First-principles data

Crystal, Space group, System, Method, "Four-phonon contribution to the total scattering rate of heat-carrying phonons at 150 K (BTE, r2SCAN) [%]", "Phonon mean free path at 50% cumulative lattice thermal conductivity at 150 K (BTE, r2SCAN) [nm]"
Rb3In10Sb7, #9, temperature: 150, r2SCAN+rVV10, 11.5, 13.1